Computed values

formula	space group	system	theory	remark	electron effective mass [m_e]
rhombohedral nickel iridium fluoride (NiIrF6)	R-3	-	r2SCAN+U	-	18.00
Zn3CdHg2O6	Cm	-	DFT (r2SCAN)	-	0.24
monoclinic S4SeSr6Te	C2/m	at 1 GPa	DFT (PBEsol)	doubtful	0.39
orthorhombic C4H12Cl4FeN	Pma2	-	r2SCAN+rVV10	-	21.00
monoclinic As2CaO6	C2/c	-	DFT (r2SCAN)	-	0.47
rhombohedral ClF6Rb	R-3	-	DFT (r2SCAN)	-	7.30
Sc2O2Se	P63/mmc	-	DFT (r2SCAN)	-	0.80
orthorhombic CaCl2H6N2	Imma	-	r2SCAN+rVV10	-	0.46
orthorhombic cobalt manganese oxide (CoMn2O6)	Cmce	-	r2SCAN+U+rVV10	-	1.50
tetragonal yttrium hafnium niobium oxide (YHf2NbO8)	I-4m2	-	DFT (PBEsol)	-	0.74
rhombohedral ZnZrO3 (zinc zirconate)	R-3c	-	DFT (r2SCAN)	-	0.50
monoclinic Na3Pu2SbSe6	C2/m	-	r2SCAN+rVV10	-	10.00
Ca3Al2O6	R-3m	-	r2SCAN+rVV10	-	0.46
tetragonal magnesium gallium telluride (MgGa2Te4)	P-42m	-	r2SCAN+rVV10	-	0.19
orthorhombic manganese tungsten nitride (MnWN2)	Pbcm	-	DFT (r2SCAN)	-	0.88
trigonal AgF6GeK	P312	-	DFT (r2SCAN)	-	0.65